Computed values

copper zinc silicon selenide in Pmn21, 2 GPa by MS-PBEl => volume per atom 21 Å^3/atom
ZnSn0.125Ge0.875P2 in I-42d, random substitutional alloy by r2SCAN => volume per atom 20 Å^3/atom
PPtS2Y4 in P2/m by r2SCAN => volume per atom 23 Å^3/atom
CrMo3Ru2 in R-3m, -2.4% biaxial strain in the (11-20) plane by MACE-MPA-0 (machine-learned potential) => volume per atom 14 Å^3/atom
CCr3P in Cmcm by r2SCAN => volume per atom 11 Å^3/atom
Cu4MgNb in F-43m by HSE06 => volume per atom 14 Å^3/atom
S4Se2TaW2 in Cm by r2SCAN+D3(BJ) => volume per atom 19 Å^3/atom
Sr2Pt4BiSb3 in P-4m2 by r2SCAN => volume per atom 24 Å^3/atom